r²SCAN and r²SCAN+rVV10 run on orthorhombic KP in P2₁2₁2₁, orthorhombic finished: high-frequency dielectric constant = 5.71, phonon contribution to the static permittivity = 3.53, refraction index = 2.39, optical anisotropy Δn = 0.647, normal-incidence reflectance below the band gap = 0.168, αel = 7.93 Å³ per formula unit
Stillinger-Weber (force field) run on trigonal HgCd₃S₂Te₂ in P3m1, trigonal, +2% uniaxial strain along [0001] finished: lowest optical phonon frequency at Γ (imaginary shown as negative) = 36.19 1/cm
r²SCAN+U run on MnAmO3 in Pnma finished: mean Bader basin volume V_Bader of Mn = 7.7 Å^3, mean Bader basin volume V_Bader of Am = 16.7 Å^3, mean Bader basin volume V_Bader of O = 11.8 Å^3
DFT (r2SCAN) run on orthorhombic Pd₄CoTi₅ in Pmm2, orthorhombic finished: electric field gradient (EFG) Vzz at cobalt nuclei = -1.28 ×10²¹ V/m², electric field gradient asymmetry η at the cobalt nucleus = 0.48, magnitude of e²qQ/h at the Co site = 12.9 MHz, maximum cobalt nuclear quadrupole resonance (NQR) frequency = 2.71 MHz
DFT (r2SCAN) run on cubic AgPt₄Sr in F4̄3m, cubic, (111) surface plane, outermost layer Pt, subsurface Sr and, on the other side, outermost layer Ag, subsurface 3 Pt finished: average surface formation energy = 1.38 J/m², average isotropic surface stress (positive = tensile) = 1.9 N/m
r²SCAN+rVV10 run on GeTe(111) (Fm3̄m)/CaZn₂As₂(0001) (P3̄m1) finished: ideal work of separation = 0.606 J/m², shortest interfacial contact distance = 2.47 angstrom, interface dipole barrier = -0.360 eV
DFT (r2SCAN) run on tetragonal Np₂Na₂RbO₇ in I4/mmm, tetragonal finished: total spin magnetic moment with spin-orbit coupling = 0.85 μB per formula unit
DFT (r2SCAN) run on tetragonal RhNiLaGe₂ in I4̄m2, tetragonal finished: CIELAB lightness = 72, CIE 1976 a* coordinate = -2, CIELAB b* (+ yellow, − blue) = 1, C* value in CIELAB color space = 2